Simulation summary

r2SCAN with HSE06 band edges gives Sn on Sb's site in La3Cu3Sb4 [I-43d] (in the growth that favours it most) a midgap formation energy of 0.76 eV.
r2SCAN with HSE06 band edges gives a Na(i) center in cubic AsGa (in the growth environment that most promotes this defect) a midgap formation energy of 1.21 eV.
r2SCAN with HSE06 band edges predicts that a Be(Ge) center in zinc-blende Ge0.5Si0.5 (in the growth environment that most promotes this defect) (remark: further charges may be stable) has a midgap formation energy of 1.37 eV.
r2SCAN with HSE06 band edges gives a v(O) center in O9P2Sr2Ti [Cc, #9] (Wyck. 4a, frac. coords. 0.0 0.21 0.0, most defect-favoring growth limit) (remark: further charges may be stable) a midgap formation energy of -1.53 eV.